DFT results

Crystal	Space group	System	Theory	Result
MnCu<sub>4</sub>S<sub>5</sub>	I-4, tetragonal	+2% equibiaxial strain in (001), other strain components zero	PBEsol+DMFT	Sommerfeld parameter γ 25.97 mJ/(mol K²)
ScZrIrZn	F-43m, cubic	-	DFT (r2SCAN)	E above hull 36 meV per atom; cohesive energy of the solid 5.28 eV atom⁻¹; electronic density of states at the Fermi level N(E<sub>F</sub>) 0.40 per eV per atom; bare electronic specific heat coefficient γ 3.72 mJ/(mol K²); volumetric mass density 9.20 g/cc; energy of formation including the spin-orbit interaction -0.705 eV atom⁻¹
CoPtSn<sub>8</sub>	C222, orthorhombic	-	PBEsol+DMFT	Sommerfeld parameter γ 9.14 mJ/(mol K²)
YCo<sub>2</sub>B<sub>2</sub>	I4/mmm, tetragonal	-	PBEsol+DMFT	Sommerfeld parameter γ 4.110 mJ/(mol K²)